Calculated properties

At the r2SCAN level, La8RhGe5 [I-4] shows a W_adh with Mg(0001) (DFT, r²SCAN) of 1.31 J/m^2.